Computed values

[r2SCAN with independent particles and HSE06's gap, where absorption reaches 1 per μm] AgNbMoO6 (space group P-1): absorption onset (α = 1 μm⁻¹) = 2.83 eV